DFT results

cesium tin oxide (Cs2SnO2) [P212121, orthorhombic] by r2SCAN+rVV10 → energy above hull 0.0 meV/atom, cohesive energy 3.72 eV/atom, density 5.17 g/cm³, formation energy with spin-orbit coupling -1.578 eV/atom
Ba3Bi2 intermetallic [R-3c, rhombohedral] by r2SCAN shifted to the HSE06 gap with spin–orbit coupling → refractive index at long wavelengths 2.93, electronic permittivity 8.59, refractive index at 589 nm 3.03, birefringence at long wavelengths 0.145, birefringence at 589 nm 0.411, onset of direct absorption at 1 per μm 0.93 eV
Ni4Rh4Ga intermetallic [I4/mmm, tetragonal] by r2SCAN → states at the Fermi level 1.26 per eV per atom
La4Ni2Hg3 intermetallic [P2/m, monoclinic] by r2SCAN → permittivity at 633 nm (ε1) -5.2, permittivity at 633 nm (ε2) 18
Ga4Sb3P [P-43m] by PBEsol → lowest optical phonon at the zone centre (negative if imaginary) 56.22 cm⁻¹
HfSSe on HfSe2 by r2SCAN+rVV10 with HSE06 band edges (remark: this method failed a lab check: barrier for holes) → hole barrier from the lower sheet into the upper 0.321 eV
InAlWO6 [P-31c], +2% biaxial strain in the (0001) plane by r2SCAN+D3(BJ)-ATM → volume 11.1 Å³/atom
zinc beryllium selenide (ZnBeSe2) [I-42d, tetragonal], hole transport by HSE06 with spin–orbit coupling → Seebeck coefficient at 600 K (doping 1e+18 per cm³) 597 μV/K, Seebeck coefficient at 600 K (doping 1e+19 per cm³) 400 μV/K, Seebeck coefficient at 600 K (doping 1e+20 per cm³) 213 μV/K, Seebeck coefficient at 600 K (doping 1e+21 per cm³) 84 μV/K
Zr3TiBi2 intermetallic [Immm, orthorhombic], (101) slab, terminated by half a plane of Ti over Zr by r2SCAN → work function 3.33 eV
amorphous Ti0.8B0.2O1.63N0.18 on monolayer WS2 by r2SCAN with hybrid band edges (remark: a learned potential made the glass; this method failed its lab check) → electron barrier 0.033 eV, hole barrier 2.101 eV
calcium yttrium oxide (CaY2O4) [Fd-3m, cubic], (311) slab, terminated by half a plane of Y over 3 O by r2SCAN → calculated gap at face 1.91 eV
PtFe5 [C2/m], spins ferromagnetic by HSE06 → magnetic moment 2.56 μB/atom